Compound & Symmetry & Functional & Result \\
\hline
Au1 Li1 Zn2 & Fm-3m, No. 225 & revTPSS & volume of the unit cell 223.2 Å³; number of formula units Z 4 \\
Mn4As3 & C2/m & r²SCAN & volume of the unit cell (28 atoms) 479.1 Å³ \\
Hg1 Se1 Sn1 & P3m1, No. 156 & optPBE-vdW & volume of the unit cell 94.57 Å³; number of atoms in the cell 3; volume per atom 31.52 Å³ \\
Bi1 Pd8 Te2 & Cm, No. 8 & r²SCAN & volume of the unit cell 390.3 Å³; number of formula units Z 2 \\